SnTaS2 (space group P6_3/mmc, #194) / r²SCAN, from the optical spectrum / Drude plasma frequency: 4.31 eV
BaSr2Cu6Al3 (space group P-3m1) / r²SCAN, from the optical spectrum / Drude plasma frequency: 5.31 eV
ordered TiW0.5Mo1.5Re2 (space group R-3m, #166) / r²SCAN, from the optical spectrum / Drude plasma frequency: 4.40 eV
AuSnSb (space group P6_3/mmc, #194) / r²SCAN, from the optical spectrum / Drude plasma frequency: 5.69 eV
Sr2CaHg2 (space group I4/mmm, #139), wavelength: 633, thickness: 10 / PBEsol, from the optical spectrum / Drude plasma frequency: 3.95 eV
LuInTe (space group P4/nmm) / r²SCAN+rVV10, from the optical spectrum / Drude plasma frequency: 4.90 eV
SrPt2Ge2 (space group I4/mmm, #139), wavelength: 633, thickness: 10 / PBE, from the optical spectrum / Drude plasma frequency: 5.36 eV
WCoB (space group Pnma, #62) / r²SCAN, from the optical spectrum / Drude plasma frequency: 1.95 eV
CaLu2C6 (space group I4/mmm, #139) / r²SCAN, from the optical spectrum / Drude plasma frequency: 5.15 eV
ordered Ba0.5Sr0.5Cd (space group Fm-3m, #225), wavelength: 633, thickness: 10 / PBE, from the optical spectrum / Drude plasma frequency: 3.89 eV
SrZn2Al2 (space group I4/mmm, #139) / r²SCAN, from the optical spectrum / Drude plasma frequency: 6.02 eV
V3PN (space group Cmcm) / r²SCAN+rVV10, from the optical spectrum / Drude plasma frequency: 3.64 eV
Li2TaN2 (space group P-3m1, #164) / r²SCAN+rVV10, from the optical spectrum / Drude plasma frequency: 5.14 eV
Cs3PtAu2 (space group P6_3/mmc, #194), wavelength: 1064, thickness: 10 / PBEsol, from the optical spectrum / Drude plasma frequency: 3.28 eV
LuIrC (space group P4_2/mmc, #131) / r²SCAN+rVV10, from the optical spectrum / Drude plasma frequency: 5.29 eV
HfTa15O35 (space group Amm2), wavelength: 633, thickness: 10 / PBEsol, from the optical spectrum / Drude plasma frequency: 3.69 eV
Li2SnBi (space group P4/mmm, #123) / r²SCAN+rVV10, from the optical spectrum / Drude plasma frequency: 8.53 eV
Tl2PbZr2S4 (space group P-3m1, #164) / r²SCAN+rVV10, from the optical spectrum / Drude plasma frequency: 4.54 eV
PdSb2 (space group Pa-3, #205) / r²SCAN, from the optical spectrum / Drude plasma frequency: 2.92 eV
LiTi2TaS6 (space group P-3m1, #164) / r²SCAN+rVV10, from the optical spectrum / Drude plasma frequency: 3.52 eV
Li7TlSe2 (space group I4/mmm) / r²SCAN+rVV10, from the optical spectrum / Drude plasma frequency: 3.41 eV
LuS3 (space group Cmcm) / r²SCAN+rVV10, from the optical spectrum / Drude plasma frequency: 7.02 eV
LiMgHgCd (space group F-43m) / r²SCAN, from the optical spectrum / Drude plasma frequency: 7.23 eV
TaTe4 (space group P4/mcc, #124) / r²SCAN, from the optical spectrum / Drude plasma frequency: 2.42 eV